Computed values

r²SCAN gives As on the Si site in reidite (ZrSiO4) (site fraction 1/4) a net spin magnetization integrated over the cell of 1 μ_B and a largest on-site spin moment of 0.187 μ_B.